Within HSE06 + spin-orbit coupling, free holes in rhombohedral Na3VO3S (R3c) (remark: The holes are so heavy that they may hop rather than move in bands, which the calculation assumes) is found to have a highest power factor normalised by the relaxation time at 300 K of 16 ×10¹⁰ W/(m K² s), a highest power factor normalised by the relaxation time at 600 K of 15 ×10¹⁰ W/(m K² s) and a highest power factor normalised by the relaxation time at 900 K of 13 ×10¹⁰ W/(m K² s).

Free holes in monoclinic Sr3B2S6 (C2/c) was studied in HSE06 + spin-orbit coupling, where its highest power factor normalised by the relaxation time at 300 K equals 14 ×10¹⁰ W/(m K² s), its highest power factor normalised by the relaxation time at 600 K equals 23 ×10¹⁰ W/(m K² s) and its highest power factor normalised by the relaxation time at 900 K equals 31 ×10¹⁰ W/(m K² s).

Within HSE06 + spin-orbit coupling, holes in MgMo2O7 (P21/c) (remark: The holes are so heavy that they may hop rather than move in bands, which the calculation assumes) is found to have a highest power factor normalised by the relaxation time at 300 K of 5.1 ×10¹⁰ W/(m K² s), a highest power factor normalised by the relaxation time at 600 K of 5.8 ×10¹⁰ W/(m K² s) and a highest power factor normalised by the relaxation time at 900 K of 6.0 ×10¹⁰ W/(m K² s).

Electrons in TlCdCl3 (Pnma) was studied in r2SCAN + spin-orbit coupling, where its highest power factor normalised by the relaxation time at 300 K equals 8.2 ×10¹⁰ W/(m K² s), its highest power factor normalised by the relaxation time at 600 K equals 16 ×10¹⁰ W/(m K² s) and its highest power factor normalised by the relaxation time at 900 K equals 24 ×10¹⁰ W/(m K² s).

Electrons in TeSe (P1) was studied in HSE06 + spin-orbit coupling, where its peak τ-scaled power factor σS²/τ at 300 K under the constraint abs(S) ≥ 100 μV K⁻¹ equals 3.8 ×10¹⁰ W/(m K² s).

Within r2SCAN + spin-orbit coupling, free holes in rhombohedral calcium nitride (Ca3N2) (R-3c) (remark: The undoped crystal's own electrons and holes change the coefficient by 10 μV/K or more up to 10¹⁸ per cm³ at 900 K, and the second set's often at heavier doping and lower temperature too. Those values hang on the gap, and on giving electrons and holes the same relaxation time. r2SCAN usually makes a gap too narrow. HSE06 gives these bands a gap of 1.72 eV) is found to have a highest power factor normalised by the relaxation time at 300 K of 29 ×10¹⁰ W/(m K² s), a highest power factor normalised by the relaxation time at 600 K of 43 ×10¹⁰ W/(m K² s) and a highest power factor normalised by the relaxation time at 900 K of 44 ×10¹⁰ W/(m K² s).

Electrons in Rb2CdCl4 (I4/mmm) was studied in HSE06 + spin-orbit coupling, where its highest power factor normalised by the relaxation time at 300 K equals 3.1 ×10¹⁰ W/(m K² s), its highest power factor normalised by the relaxation time at 600 K equals 9.4 ×10¹⁰ W/(m K² s) and its highest power factor normalised by the relaxation time at 900 K equals 17 ×10¹⁰ W/(m K² s).

Holes in Sr2GeS4 (P21/m) was studied in r2SCAN + spin-orbit coupling, where its highest power factor normalised by the relaxation time at 300 K equals 10 ×10¹⁰ W/(m K² s), its highest power factor normalised by the relaxation time at 600 K equals 21 ×10¹⁰ W/(m K² s) and its highest power factor normalised by the relaxation time at 900 K equals 30 ×10¹⁰ W/(m K² s).

Within HSE06 + spin-orbit coupling, negative charge carriers (e⁻) in tetragonal Sr4SbAsO (I4mm) is found to have a highest power factor normalised by the relaxation time at 300 K of 2.6 ×10¹⁰ W/(m K² s), a highest power factor normalised by the relaxation time at 600 K of 6.9 ×10¹⁰ W/(m K² s) and a highest power factor normalised by the relaxation time at 900 K of 15 ×10¹⁰ W/(m K² s).

Within HSE06 + spin-orbit coupling, negative charge carriers (e⁻) in monoclinic Y2SnF8 (C2/m) is found to have a highest power factor normalised by the relaxation time at 300 K of 5.6 ×10¹⁰ W/(m K² s), a highest power factor normalised by the relaxation time at 600 K of 18 ×10¹⁰ W/(m K² s) and a highest power factor normalised by the relaxation time at 900 K of 28 ×10¹⁰ W/(m K² s).

Within HSE06, free holes in rhombohedral holmium oxyfluoride is found to have a highest power factor normalised by the relaxation time at 300 K of 18 ×10¹⁰ W/(m K² s), a highest power factor normalised by the relaxation time at 600 K of 32 ×10¹⁰ W/(m K² s) and a highest power factor normalised by the relaxation time at 900 K of 39 ×10¹⁰ W/(m K² s).

Electrons in MgZn2O3 (P-3m1) was studied in r2SCAN + spin-orbit coupling, where its highest power factor normalised by the relaxation time at 300 K equals 2.2 ×10¹⁰ W/(m K² s), its highest power factor normalised by the relaxation time at 600 K equals 6.0 ×10¹⁰ W/(m K² s) and its highest power factor normalised by the relaxation time at 900 K equals 11 ×10¹⁰ W/(m K² s).